1. Hf3Mg2Ge3 (P6_3/mcm): r²SCAN cell volume V (Z = 2) 297.6 Å³, volume per atom 18.60 Å³
2. NbMoIr6 (P-6m2): PET-MAD-S 1.6 (machine-learned potential) cell volume V 117.3 Å³, number of atoms in the cell 8
3. Au2MgF8 (C2/m): r2SCAN+D3(BJ) cell volume V 299.7 Å³, number of atoms in the cell 22, volume per atom 13.62 Å³
4. GaBiO3 (Pmc2_1): r²SCAN cell volume V 128.6 Å³, number of atoms in the cell 10, volume per atom 12.86 Å³
5. WVO5 (Pmn2_1): GGA-PBEsol cell volume V (14 atoms) 176.1 Å³
6. Tl2SrPbBr6 (R3): GGA-PBEsol cell volume V (hexagonal axes) 1126 Å³, number of formula units Z 3
7. GdYO3 (P3m1): r²SCAN cell volume V (Z = 1) 69.35 Å³
8. SrLaFe2O5 (P4/mmm): r2SCAN+rVV10 cell volume V (9 atoms) 115.8 Å³
9. Na6MnTe4 (P63mc): r2SCAN+rVV10 cell volume V (Z = 2) 659.8 Å³
10. In3Se2S2 (R-3m): r2SCAN+rVV10 cell volume V (hexagonal axes) 497.7 Å³, number of formula units Z 3
11. Rb2In2Te6O16 (P-1): revPBE cell volume V 515.1 Å³, number of formula units Z 1
12. ZnAuNi (P4mm): r2SCAN+rVV10 cell volume V 80.76 Å³, number of formula units Z 2
13. ordered Sb2Se0.5Te2.5 (P2/m): DFT-LDA cell volume V 296.7 Å³, number of atoms in the cell 10
14. HgMgSe2 (R3m): GGA-PBEsol cell volume V (hexagonal axes) 329.5 Å³, number of formula units Z 3, volume per atom 27.46 Å³
15. rock-salt indium phosphide: SevenNet-0 (machine-learned potential) cell volume V (Z = 4) 169.3 Å³
16. Fr4AgBr3 (Cmmm): GGA-PBEsol cell volume V 801.6 Å³, number of atoms in the cell 16
17. Ga4InP3As2 (I-4m2): HSE cell volume V 447.4 Å³, number of formula units Z 2
18. HfBaN2O8 (C2/m): r²SCAN cell volume V (Z = 2) 312.0 Å³
19. CuAg8 (C2/m): r²SCAN cell volume V 300.2 Å³, number of atoms in the cell 18
20. cubic Laves phase Pt2Tm: HSEsol cell volume V (24 atoms) 424.8 Å³, volume per atom 17.70 Å³
21. TaTi2ZrSi8 (C222): PET-OMat-S (machine-learned potential) cell volume V (Z = 2) 359.1 Å³
22. ZrHfSr2O6 (Pmm2): GGA-PBEsol cell volume V 139.8 Å³, number of atoms in the cell 10
23. SnPb2SSe2 (I4mm): GGA-PBEsol cell volume V 321.6 Å³, number of formula units Z 2, volume per atom 26.80 Å³
24. TiWSi2C4 (P3m1): r²SCAN cell volume V (Z = 1) 93.38 Å³, volume per atom 11.67 Å³